GW (G0W0 from r2SCAN) run on HgYCsSe3 (Cmcm) finished: computed bandgap energy = 2.83 eV; vs observed: band gap = 2.54 eV (orthorhombic, single crystal, (001) face, measured on (001) crystal face)
DFT-r2SCAN run on Zn3PdSc4 (P4/mmm), (110)-oriented surface finished: E_surf = 1.41 J/m2
r2SCAN+rVV10 run on Zn2InPS2 (Cmc21) finished: elastic shear modulus = 33 GPa, elastic modulus = 86 GPa
HISS run on UGeSe (I4/mmm), +1.5% [001] uniaxial strain, lateral dimensions fixed finished: computed bandgap energy = 0.00 eV
r2SCAN with HSE06 band edges run on GaIn/amorphous alumina (remark: a learned potential made the glass; doubtful) finished: p-type barrier height = 4.41 eV
DFT-r2SCAN run on Ni2ZnAl (Fm-3m) finished: average Bader charge of Ni = -0.99 e, average Bader charge of Zn = 0.17 e, average Bader charge of Al = 1.82 e
DFT-r2SCAN run on NbTiB3 (Cmcm) finished: B0 = 267 GPa
r2SCAN+rVV10 run on C12H28N6NiO6 (P-1) finished: net magnetic moment μ = 0.04 μB/atom
r2SCAN + SOC run on Hg2P3Cl (C2/c) finished: thermoelectric power of the undoped crystal along its lowest-resistivity direction at 900 K = -142 uV/K, Seebeck coeff. (intrinsic, 2nd most conductive direction, 900 K) = -344 uV/K, Seebeck coefficient α without doping (third most conductive axis, T = 900 K) = -204 uV/K
DFT-r2SCAN run on low-cristobalite aluminum phosphate (C222_1) finished: electron DOS mass mde = 0.55 m0, NC (300 K) = 1e+19 cm^-3, CB1–CB2 separation = 2.60 eV, effective mass of holes = 3.2 m0, density of states effective mass of holes = 2.8 m0, effective density of states in the valence band at 300 K = 1.2e+20 cm^-3
DFT-r2SCAN run on PdAlSi (F-43m) finished: Pd 4d orbital occupancy per atom = 9.3, centre of gravity of the occupied Pd 4d states with respect to the Fermi energy = -4.67 eV, Al 3p orbital occupancy per atom = 2.0, centre of gravity of the occupied Al 3p states with respect to the Fermi energy = -4.21 eV, Si 3p orbital occupancy per atom = 2.8, centre of gravity of the occupied Si 3p states with respect to the Fermi energy = -3.63 eV
DFT-r2SCAN run on Cu2WO4 (P-1) finished: low-frequency dielectric constant = 11.7
r2SCAN+U run on K2CuCl2F2 (Cmce) finished: E_hull = 0.0 meV per atom, theoretical density = 2.96 g cm⁻³
DFT-r2SCAN run on SnZn3Y4 (R-3m) finished: cell volume per atom = 23.7 Å3/atom
r2SCAN+rVV10 run on C4H4N4Cl2 (P2_1/c) finished: slope of Eg versus pressure = -76.3 meV/GPa, computed derivative of the band gap with respect to ln V = 1.09 eV, computed volume deformation potential of the minimum direct band gap = 1.80 eV, bulk modulus = 14.3 GPa
DFT-HSE06 run on TaY2Ca3N6 (C2/m) finished: computed bandgap energy = 0.00 eV
GW (G0W0 from r2SCAN) run on Hg2MgS3 (Cmc2_1) finished: computed bandgap energy = 1.73 eV
DFT-r2SCAN run on U2N3H (C2/m) finished: net magnetic moment μ = 0.33 μB/atom
OFR2 run on Ag4SrSb2 (R-3m) finished: computed bandgap energy = 0.00 eV
DFT-r2SCAN run on WNbSr2N5 (Cmc2_1), evaluated at temperature T = 600 K finished: phonon thermal conductivity in the a direction inside one 100 nm grain = 3.8 W/mK, grain-interior phonon thermal conductivity parallel to b at 100 nm grain size = 1.1 W/mK, lattice thermal conductivity κL of an individual 100 nm crystallite along the c axis = 1.2 W/mK
r2SCAN+D3(BJ)-ATM run on Ca2Pt3ZnSi4 (C222) finished: DOS within ~0.4 eV of EF = 0.363 states/eV per atom
DFT-r2SCAN run on Ti3SnO (Cmcm) finished: cell volume per atom = 14.8 Å3/atom
DFT-r2SCAN run on In2ZnNi2 (Immm) finished: Fermi-level DOS projected onto Ni 3d orbitals (per eV per Ni atom) = 0.54, Fermi-level DOS projected onto Zn 3d orbitals (per eV per Zn atom) = 0.013, Fermi-level DOS projected onto In 5s orbitals (per eV per In atom) = 0.084, Fermi-level DOS projected onto In 5p orbitals (per eV per In atom) = 0.36
DFT-r2SCAN run on Li6Mn2ON2S (Pc) finished: net magnetic moment μ = 0.00 μB/atom
DFT-r2SCAN run on TiRu7O16 (Immm) finished: Fermi-level DOS projected onto Ti 3d orbitals (per eV per Ti atom) = 0.096, Fermi-level DOS projected onto Ru 4d orbitals (per eV per Ru atom) = 0.76, Fermi-level DOS projected onto O 2p orbitals (per eV per O atom) = 0.12
DFT-r2SCAN run on Ti6Zn5Al (Cmmm) finished: Vzz(Al) = -0.09 ×10²¹ V/m², EFG asymmetry (Al) = 0.51, magnitude of the Al quadrupole coupling constant = 0.320 MHz, position of the highest-frequency peak in the aluminum NQR spectrum = 0.092 MHz
r2SCAN with HSE06 band edges run on Mo4BiCs5O16 (C2/c), Mo antisite on the Bi site finished: number of unpaired electrons in the +3 charge state = 0.00, number of unpaired electrons in the +2 charge state = 1, number of unpaired electrons in the +1 charge state = 2, number of unpaired electrons in the 0 charge state = 3
GFN1-xTB (tight binding) run on Si2GeSn (P3m1), -2% (10-10) biaxial strain finished: total energy per atom referenced to zero strain = 8.502 meV per atom, mean in-plane normal stress in the tension-positive convention = -2.767 GPa
PET-OMAD-S (machine-learned potential) run on TlSe-type KInS2 (I4/mcm) finished: lowest zone-centre optic mode frequency (negative when imaginary) = 71.67 cm^-1
optB88-vdW run on MoW4Ta2 (R-3m) finished: DOS within ~0.2 eV of EF = 0.399 states/eV per atom
DFT-HSE06 run on C4H18B2P2 (P2_1/c) finished: computed minimum direct band gap = 6.93 eV, computed band gap with SOC = 6.82 eV
DFT-r2SCAN run on IrMo5Ta6 (Immm) finished: interband contribution to ε2 at 0.5 eV = 91, interband contribution to ε2 at 0.75 eV = 47, interband contribution to ε2 at 1 eV = 31, interband contribution to ε2 at 1.25 eV = 32, interband contribution to ε2 at 1.5 eV = 28, interband contribution to ε2 at 2 eV = 27